DFT results

Heusler MnFe2Al in Fm-3m, cubic / PET-OMat-S (machine-learned potential) (remark: not the ground state) / volume of the conventional unit cell 183.5 Å³ / number of atoms in the cell 16
B6 Ca1 in Pm-3m, cubic / r2SCAN0 / volume of the conventional unit cell (7 atoms) 70.35 Å³ / volume per atom 10.05 Å³
MAX-phase Zr2InN / PBEsol / volume of the conventional unit cell 136.4 Å³ / number of atoms in the cell 8
Mo3 S3 Se2 Te1 in P3m1, trigonal / BEEF-vdW / volume of the conventional unit cell (Z = 1) 194.2 Å³
Al1 Na1 Si1 in P4/nmm, tetragonal / LDA / volume of the conventional unit cell 119.2 Å³ / number of formula units Z 2
Nb3AlN in Cmcm / PET-MAD-S 1.6 (machine-learned potential) / volume of the conventional unit cell (Z = 4) 292.2 Å³
CoNiGe4 in R-3m / MACE-MPA-0 (machine-learned potential) / volume of the conventional unit cell (hexagonal axes) 279.5 Å³ / number of atoms in the cell 18
PdSn3P4 in Pc / PBEsol / volume of the conventional unit cell (Z = 2) 384.2 Å³ / volume per atom 24.02 Å³